DFT results

diffusion Monte Carlo on cohesion (with LDA's fixed nodes) gives antifluorite Be2C an E_coh (DMC) of 5.04 eV/atom. In the lab, it shows a cohesive energy of 5.12 eV per atom (cubic, atomization energy from thermochemical data at 298 K).
diffusion Monte Carlo on cohesion (with LDA's fixed nodes) predicts that α-Al2O3 has an E_coh (DMC) of 6.46 eV/atom. Experiment gives it a cohesive energy of 6.38 eV per atom (rhombohedral, atomization enthalpy at 298 K, thermochemical cycle).
diffusion Monte Carlo on cohesion (with LDA's fixed nodes) predicts that NaZr2(AsO4)3 (R-3c) has an E_coh (DMC) of 5.10 eV/atom.
diffusion Monte Carlo on cohesion (with LDA's fixed nodes) gives CsAsTeO6 (P312) an E_coh (DMC) of 3.80 eV/atom.